First-principles data

Rb2Zn3Te2Se2 (C2) was studied in HSE06 with spin-orbit coupling, where its share of the conduction edge's spins on one axis in HSE06 equals 98 %, its spin splitting at the conduction edge in HSE06 equals 3 meV, its band gap with spin-orbit coupling in HSE06 equals 1.98 eV, its share of the valence edge's spins on one axis in HSE06 equals 97 %, its spin splitting at the valence edge in HSE06 equals 2 meV and its Rashba coefficient of the conduction edge in HSE06 equals 0.27 eV Å.